First-principles data

α-GeS | rev-vdW-DF2 | unit-cell volume (8 atoms): 167.3 Å³
SrTiIrGa (F-43m) | WC | unit-cell volume (Z = 4): 282.1 Å³ | volume per atom: 17.63 Å³
Hf3LaY3 (Amm2) | MS0 | unit-cell volume (Z = 4): 776.4 Å³
KScH2As2O8 (C2/c) | DFT (r2SCAN) | unit-cell volume: 771.1 Å³ | number of atoms in the cell: 56 | volume per atom: 13.77 Å³
O6Sn2TiZr (R3m) | DFT-PBEsol | unit-cell volume (hexagonal axes): 400.8 Å³ | number of formula units Z: 3 | volume per atom: 13.36 Å³
As2Ga3N4Sb3 (P3m1) | PET-MAD-S 1.6 (machine-learned potential) | unit-cell volume (Z = 1): 232.3 Å³ | volume per atom: 19.36 Å³
CoNNa2 (P-3m1) | DFT (r2SCAN) | unit-cell volume: 62.76 Å³ | number of atoms in the cell: 4
Hf2In3Mg (Cmmm) | PET-OMAD-S (machine-learned potential) | unit-cell volume (12 atoms): 250.9 Å³
MnSb2Se4 (R-3m) | r²SCAN+rVV10 | unit-cell volume (hexagonal axes, Z = 3): 528.4 Å³ | volume per atom: 25.16 Å³
Mn2CoO6 (C2/m) | rVV10 (remark: not the ground state) | unit-cell volume (18 atoms): 188.4 Å³
ScMoN2 (R-3m) | DFT (r2SCAN) | unit-cell volume (hexagonal axes, Z = 3): 126.2 Å³
Ga4SSe2Te3 (P1) | BEEF-vdW | unit-cell volume: 297.4 Å³ | number of formula units Z: 1
AuCuIn2Sn4 (P-3m1) | DFT (r2SCAN) | unit-cell volume: 200.1 Å³ | number of formula units Z: 1
θ-Al2Cu (I4/mcm) | DFT (r2SCAN) | unit-cell volume: 172.5 Å³ | number of formula units Z: 4
Hf3Se4Te2 (C2/m) | r²SCAN+D3(BJ) | unit-cell volume: 491.3 Å³ | number of atoms in the cell: 18 | volume per atom: 27.30 Å³
Ge2HfO6Ti (P4/mmm) | DFT-PBEsol | unit-cell volume: 123.9 Å³ | number of formula units Z: 1
BaRhGe3 (I4mm) | r²SCAN+D3(BJ)-ATM | unit-cell volume: 209.7 Å³ | number of formula units Z: 2
PbLu15Bi15PdO48 (R3) | r²SCANh | unit-cell volume (hexagonal axes): 3636 Å³ | number of atoms in the cell: 240
O6SrTa2 (Imma) | DFT (r2SCAN) | unit-cell volume: 572.8 Å³ | number of formula units Z: 4
AgLiNbO6Ta (R3) | MACE-MPA-0+D3(BJ) (machine-learned potential) | unit-cell volume (hexagonal axes): 350.9 Å³ | number of atoms in the cell: 30 | volume per atom: 11.70 Å³
GaIn2P3 (P3m1) | MACE-MPA-0 (machine-learned potential) | unit-cell volume: 149.0 Å³ | number of atoms in the cell: 6
Mo2V3 (Fmmm) | r²SCAN-L | unit-cell volume (20 atoms): 284.8 Å³ | volume per atom: 14.24 Å³
GeO4Ti (I-4) | DFT (r2SCAN) | unit-cell volume (12 atoms): 246.1 Å³
Cd4(SH)S3Cl (P21/m) | r²SCAN+rVV10 | unit-cell volume: 474.8 Å³ | number of formula units Z: 2
CoIr2W (I4/mmm) | DFT (r2SCAN) | unit-cell volume: 110.5 Å³ | number of formula units Z: 2 | volume per atom: 13.82 Å³
Sc2Te3 (R-3m) | PBE+D3(BJ) | unit-cell volume (hexagonal axes, Z = 3): 426.6 Å³
BiSbTe3 (P2_1/m) | PBE+D3(BJ) | unit-cell volume (10 atoms): 324.2 Å³
K2AsH (Cmcm) | r²SCAN+rVV10 | unit-cell volume: 491.5 Å³ | number of atoms in the cell: 16
GeBi2Te4 (R-3m) | optB88-vdW | unit-cell volume (hexagonal axes, 21 atoms): 701.2 Å³
Sc2SnTe (R-3m) | DFT-PBE | unit-cell volume (hexagonal axes): 309.8 Å³ | number of atoms in the cell: 12
Au2GaNb (Cmmm) | DFT (r2SCAN) | unit-cell volume (8 atoms): 136.8 Å³
Ag2CdGeS4 (Pmn21) | DFT-PBEsol | unit-cell volume: 356.1 Å³ | number of formula units Z: 2 | volume per atom: 22.26 Å³